First-principles data

Crystal; Space group; System; expt.; Functional; Remark; Result
ThSbSe; P4/nmm, no. 129; -; -; r²SCAN+rVV10; -; "Sb–Sb nearest-neighbor distance 3.02 Å; nearest-neighbour Th–Se distance 3.03 Å"
In3SbO6 (0001); R-3, no. 148; -; -; r2SCAN; may be polar; surface formation energy 0.63 J m⁻²
BaS3 (barium trisulfide); P-421m, no. 113; at 300 K; -; r²SCAN+rVV10; -; "100 × F_cubic/F_harmonic at classical thermal displacements 20; percentage contribution of four-phonon processes to the scattering of heat-carrying phonons 8; coherences' conductivity κC as a percentage of total lattice thermal conductivity 4"
amorphous Ti0.66Hf0.19Y0.15O1.93; -; -; -; r²SCAN+rVV10; a learned potential made the glass; ρ 5.34 g cm⁻³
calcium-ferrite-type CaGa2O4; Pnma; -; -; a fit to the RPA's screening (on r²SCAN's bands); -; screening parameter 1.49 Å⁻¹
monolayer PbI2 on Td-WTe2; -; -; -; r²SCAN+rVV10 with HSE06 band edges; this method failed a lab check: a barrier's change between two contacts, against spectra; hole barrier height 2.174 eV
CaCu3O4 (111); Pm-3n, no. 223; Cu3O4-terminated, with Ca beneath; -; r2SCAN; -; work function 5.38 eV
Mg2Rh4AlSn; P4/mmm, no. 123; -; -; r2SCAN; -; "ε1 at 633 nm -0.72; ε2 at 633 nm 19"
InGaHfF6; C2, no. 5; -; -; r2SCAN; -; "⟨V_Bader⟩(In) 33.9 Å3; ⟨V_Bader⟩(Ga) 25.6 Å3; ⟨V_Bader⟩(Hf) 9.9 Å3; ⟨V_Bader⟩(F) 17.5 Å3"
RbKPdH2; I4mm, no. 107; -; -; r2SCAN; -; basal-plane hole effective mass 1.1 m_0
UO3; Pm-3m; O vacancy; -; r²SCAN with HSE06 band edges; "further charges may be stable; The perfect crystal gains by a distortion that a defect or a carrier set off in another calculation, so it is probably unstable at 0 K, and these numbers are for the undistorted form"; "double donor level (+1/+2) above Ev 1.89 eV; double donor level (+1/+2) below Ec 1.35 eV; donor level (0/+1) above Ev 2.60 eV; donor level (0/+1) below Ec 0.64 eV"
Ba2P2S6 (barium hexathiohypodiphosphate); P21/c, no. 14; Br_S defect, site 4e at 0.31 0.53 0.25, in the growth that favours it most; -; r²SCAN+rVV10 with HSE06 band edges; -; formation energy (EF = Eg/2) 1.54 eV
Cs3KCu2As2; Pm; -; -; r²SCAN+rVV10; -; "potassium electric field gradient (Vzz) 0.55 ×10²¹ V/m²; η of the EFG at K 0.17; abs(CQ) for K 0.795 MHz; frequency of the uppermost K NQR line 0.399 MHz; copper electric field gradient (Vzz) -9.50 ×10²¹ V/m²; η of the EFG at Cu 0.11"
α-gallium arsenate; -; V_Ga⁰ defect, Ga-rich; -; r2SCAN; -; E_f 10.42 eV
BaSrN6Cl2; Pm, no. 6; -; -; HSE06; -; average volume per atom 18.5 Å3/atom
ceria (cerium dioxide); Fm-3m, no. 225; -; thermal conductivity = 12.1 W/(m K) (typical insulator ceramic); r2SCAN; -; "lowest q = 0 optical phonon frequency ν_opt (minus sign if imaginary) 270.9 1/cm; κl,avg (300 K) 14.23 W/m-K; lattice thermal conductivity (κxx + κyy + κzz)/3 at 300 K with one isotope per element 14.26 W/m-K"
Ag10PtAu; Fmmm, no. 69; +3% biaxial strain in the (100) plane, other dimensions held; -; SOGGA; -; "electronic density of states near the Fermi level (within about 0.4 eV) 0.290 states/eV per atom; strain-induced change in total energy 25.20 meV/atom; ⟨σ∥⟩ (tension positive) 7.675 GPa"
NaBaTeF; P4/nmm; -; -; HSE06; -; calculated VBM–CBM gap 3.55 eV
MgY2F8; C2/m, no. 12; +3% uniaxial strain along [010]; -; PBEsol; -; average volume per atom 13.1 Å3/atom
AgCu2AsTe4; I-42m, no. 121; -; -; r²SCAN+rVV10; -; DOS at EF 0.15 per eV per atom
Ag2PbPuCl8; P-1; -; -; r²SCAN+U; -; formation energy per atom -1.38 eV per atom
La2ScZnO; P4/mmm, no. 123; -; -; r2SCAN; -; "Fermi-level DOS projected onto La 5d orbitals (per eV per La atom) 1.08; Fermi-level DOS projected onto La 4f orbitals (per eV per La atom) 0.13; Fermi-level DOS projected onto Sc 3d orbitals (per eV per Sc atom) 1.20; Fermi-level DOS projected onto Zn 3d orbitals (per eV per Zn atom) 0.017; Fermi-level DOS projected onto O 2p orbitals (per eV per O atom) 0.023"
ScHfW4; F-43m; -; -; r2SCAN; -; "scandium electric field gradient (Vzz) 0.00 ×10²¹ V/m²; hafnium electric field gradient (Vzz) 0.00 ×10²¹ V/m²; tungsten electric field gradient (Vzz) -13.9 ×10²¹ V/m²; η of the EFG at W 0.00"
Sb2S3; C2/m; electrons; -; r²SCAN + spin-orbit coupling; -; "thermopower S with 1e+18 carriers/cm³ at 300 K -483 μV K⁻¹; thermopower S with 1e+19 carriers/cm³ at 300 K -290 μV K⁻¹; thermopower S with 1e+20 carriers/cm³ at 300 K -126 μV K⁻¹; thermopower S with 1e+21 carriers/cm³ at 300 K -21 μV K⁻¹"
Bi3In5S12; Ia-3d, no. 230; -; -; r²SCAN+rVV10; -; "Bi 6s PDOS per atom integrated over occupied states 2.0; Bi 6s-band center vs. VBM (occupied states) -9.72 eV; Bi 6p PDOS per atom integrated over occupied states 2.0; In 5s PDOS per atom integrated over occupied states 0.9; In 5s-band center vs. VBM (occupied states) -6.26 eV; In 5p PDOS per atom integrated over occupied states 1.6"
Fe3PdP8; P2/m, no. 10; -; -; r2SCAN; -; "plasma frequency 2.30 eV; rms band velocity at the Fermi level 4.80 ×10⁵ m/s; interconnect figure of merit ρλ 45.6 ×10⁻¹⁶ Ω m²; ωp,min 1.00 eV; Drude plasma energy (maximum over directions) 3.39 eV; ρλ along the most favorable axis 21.1 ×10⁻¹⁶ Ω m²"
Ni3CuGe2; Imma, no. 74; -; -; r2SCAN; -; "Fermi-level DOS projected onto Ni 3d orbitals (per eV per Ni atom) 0.52; Fermi-level DOS projected onto Cu 3d orbitals (per eV per Cu atom) 0.11; Fermi-level DOS projected onto Ge 4s orbitals (per eV per Ge atom) 0.072; Fermi-level DOS projected onto Ge 4p orbitals (per eV per Ge atom) 0.29"
ScSeS; C2/m, no. 12; -; -; r²SCAN + spin-orbit coupling; The undoped crystal's own electrons and holes change the coefficient by 10 μV/K or more up to 10¹⁹ per cm³ at 600 K and up to 10²⁰ at 900 K, and the second set's often at heavier doping and lower temperature too. Those values hang on the gap, and on giving electrons and holes the same relaxation time. r2SCAN usually makes a gap too narrow. HSE06 gives these bands a gap of 0.89 eV; "intrinsic S at T = 300 K along the principal axis with the smallest σ -269 μV K⁻¹; intrinsic S at T = 600 K along the principal axis with the smallest σ -148 μV K⁻¹; intrinsic S at T = 900 K along the principal axis with the smallest σ -148 μV K⁻¹"
YNiGaAl3; Cmcm, no. 63; -; -; r2SCAN; -; "⟨V_Bader⟩(Y) 15.7 Å3; ⟨V_Bader⟩(Ni) 24.8 Å3; ⟨V_Bader⟩(Ga) 20.8 Å3; ⟨V_Bader⟩(Al) 13.5 Å3"
Ti4CoPd3; P4/mmm; -; -; r2SCAN; -; net magnetization 0.10 μ_B/atom
Y6PdAg5; Cmmm, no. 65; -; -; r2SCAN; -; "elastic tensor component C11 117 GPa; elastic tensor component C12 52.8 GPa; elastic tensor component C13 58.1 GPa; elastic tensor component C22 117 GPa; elastic tensor component C23 58.8 GPa; elastic tensor component C33 110 GPa"
MgIn11; P4/mmm, no. 123; -; -; r2SCAN; -; "plasma frequency 8.29 eV; rms band velocity at the Fermi level 12.9 ×10⁵ m/s; interconnect figure of merit ρλ 9.59 ×10⁻¹⁶ Ω m²; ωp,min 7.38 eV; Drude plasma energy (maximum over directions) 8.70 eV; ρλ along the most favorable axis 8.76 ×10⁻¹⁶ Ω m²"